Simulation summary

Q: What does DFT-r2SCAN give for VZrSi (P4/nmm)?
A: The K_0 is 155 GPa.

Q: What does DFT-HSE06 give for a Tl₂Ag₂USe₄(010) slab (C2/m) (4.2 Å film)?
A: The highest spin moment of any atom is 1.853 Bohr magnetons.

Task: estimate the DFT-HSE06 result for interstitial H next to interstitial H in hexagonal La2O3 (P-3m1).
Answer: binding energy of the complex (energy cost of separating the pair) for Fermi level at the host's own trapped hole's level 0.19 eV, binding energy of the complex (energy cost of separating the pair) for Fermi energy at mid-gap 0.19 eV, binding energy of the complex (energy cost of separating the pair) for Fermi energy at the conduction band edge -0.11 eV and binding energy of the complex (energy cost of separating the pair) for neutral defects 3.73 eV

Task: estimate the DFT-PBEsol result for Al₃FeMn₂ (P3̄m1).
Answer: K_0 164 GPa

Q: What does DFT-r2SCAN give for ordered ZnS₀.₆Te₀.₄ (I4̄m2)?
A: The V/N is 22.9 Å^3/atom.

Task: estimate the r2SCAN+U+rVV10 result for CrIn₂Tl₂Cl₆ (C2/m).
Answer: Cr-site μ_spin magnitude (incl. SOC) 3.45 Bohr magnetons

Task: estimate the r2SCAN + spin-orbit coupling result for negative charge carriers (e⁻) in NbYN₂ (P6₃/mmc) (remark: The undoped crystal's own electrons and holes change the coefficient by 10 μV/K or more up to 10¹⁹ per cm³ at 300 K, up to 10¹⁹ at 600 K and up to 10²⁰ at 900 K, and the second set's often at heavier doping and lower temperature too. Those values, of which some even have their sign reversed, hang on the gap, and on giving electrons and holes the same relaxation time. r2SCAN usually makes a gap too narrow. HSE06 gives these bands a gap of 0.35 eV).
Answer: absolute Seebeck coefficient S(T = 300 K) at doping level N = 1e+19 cm⁻³ -234 μV K⁻¹, absolute Seebeck coefficient S(T = 300 K) at doping level N = 1e+20 cm⁻³ -109 μV K⁻¹ and absolute Seebeck coefficient S(T = 300 K) at doping level N = 1e+21 cm⁻³ -34 μV K⁻¹

Task: estimate the DFT-r2SCAN result for a neutral Sr vacancy in SrIn (Fdd2) (site 16b at 0.1 0.33 0.76, Sr-rich).
Answer: unrelaxed defect formation energy 2.27 eV